Compound & Space group & Functional & ΔE$_f$ [eV per atom] \\
\hline
Ti4Ta2In & C2/m & r²SCAN & -0.1 \\